Zn₂SnGeAs₄ in #5 / PET-OMat-S (machine-learned potential) / volume: 24.9 A^3/atom